Calculated properties

G0W0@r²SCAN gives Nb4H3Se2S6 (P-6m2) a narrowing of the bands at the Fermi level by G0W0 from r2SCAN of -22 %, an occupied bandwidth by G0W0 from r2SCAN of 5.81 eV and a quasiparticle weight Z at the Fermi level by G0W0 from r2SCAN of 0.681.